Calculated properties

Task: estimate the rSCAN result for the cadmium manganese telluride CdMnTe₂ [R3m] (remark: not the ground state).
Answer: cell volume V (hexagonal axes, 12 atoms) 404.7 Å³ and volume per atom 33.73 Å³

Q: What does HSE06 give for V2W4C3N3 [P3m1]?
A: The cell volume V (12 atoms) is 116.4 Å³.

Q: What does PET-OMat-S (machine-learned potential) give for Co₂La₂O₃S₂ [I4/mmm] (remark: not the ground state)?
A: The cell volume V (Z = 2) is 293.8 Å³.

Q: What does r²SCAN give for praseodymium oxide iodide [P4/nmm]?
A: The cell volume V is 162.9 Å³, the number of atoms in the cell is 6 and the volume per atom is 27.15 Å³.

Task: estimate the GGA-PBE result for the nickel antimonide Ni₃Sb [Pm3̄m].
Answer: cell volume V (4 atoms) 51.97 Å³

Q: What does r²SCAN give for Zr5W4 [I4/mmm]?
A: The cell volume V (Z = 2) is 351.1 Å³.

Q: What does SevenNet-0 (machine-learned potential) give for the lead mercury selenide Pb₆HgSe₇ [I4/mmm]?
A: The cell volume V (28 atoms) is 826.6 Å³.

Task: estimate the r²SCAN result for the Mn-Co-Ga compound MnCo₃Ga₂ [Cmmm].
Answer: cell volume V (12 atoms) 141.2 Å³ and volume per atom 11.77 Å³

Task: estimate the SCAN result for Cd₄SSe₃ [P3m1].
Answer: cell volume V 222.8 Å³ and number of formula units Z 1

Q: What does r²SCAN+rVV10 give for BrCl₆Nb₃ [I4/mmm]?
A: The cell volume V (40 atoms) is 995.6 Å³.

Q: What does vdW-DF3-opt2 give for In2PbCl6 [R3]?
A: The cell volume V (hexagonal axes, 27 atoms) is 745.9 Å³.

Task: estimate the SCAN result for CsCl-type RuSc.
Answer: cell volume V (Z = 1) 32.36 Å³

Task: estimate the GGA-PBE result for Lu3S3I2Br [Pmmn].
Answer: cell volume V 650.9 Å³, number of formula units Z 2 and volume per atom 36.16 Å³

Task: estimate the GGA-PBE result for the lutetium iodide LuI₂ [Fm3̄m].
Answer: cell volume V 414.5 Å³, number of formula units Z 4 and volume per atom 34.54 Å³

Q: What does r²SCAN give for molybdic anhydride [P4/nmm]?
A: The cell volume V is 113.8 Å³, the number of formula units Z is 2 and the volume per atom is 14.22 Å³.

Q: What does rev-vdW-DF2 give for WVMo2Te8 [P3m1]?
A: The cell volume V is 303.9 Å³ and the number of atoms in the cell is 12.

Q: What does r²SCAN+SOC give for Li₃S₃SeV [R3m]?
A: The cell volume V (hexagonal axes) is 643.1 Å³, the number of formula units Z is 3 and the volume per atom is 26.80 Å³.

Task: estimate the HSE06 result for YIrSi3 [I4mm].
Answer: cell volume V (Z = 2) 169.3 Å³

Task: estimate the GGA-PBEsol result for Ga₅N₃P₂ [R3m].
Answer: cell volume V (hexagonal axes) 437.3 Å³ and number of atoms in the cell 30

Task: estimate the GGA-PBEsol result for the barium scandium selenide Ba₂ScSe₄ [I4/mmm].
Answer: cell volume V 419.2 Å³ and number of formula units Z 2

Q: What does r²SCAN give for the iron nickel arsenide FeNiAs [P6̄2m]?
A: The cell volume V (Z = 3) is 115.9 Å³.

Q: What does r²SCAN give for the Y-Pt-Ni compound Y₃PtNi₂ [P4/mmm]?
A: The cell volume V (Z = 1) is 119.1 Å³.

Task: estimate the GFN1-xTB (tight binding) result for diamond-cubic germanium [Fd3̄m].
Answer: cell volume V 195.0 Å³, number of atoms in the cell 8 and volume per atom 24.38 Å³

Task: estimate the GGA-PBEsol result for HfTi2CN2 [P3m1].
Answer: cell volume V (6 atoms) 61.57 Å³ and volume per atom 10.26 Å³